Q: What does r²SCAN give for amorphous Fe57Nb17B15W11 (remark: a learned potential made the glass)?
A: The material density is 9.330 g/cm^3, the average coordination number is 12.22, the average bond length d_avg is 2.604 Å and the formation energy per atom is 0.103 eV atom⁻¹.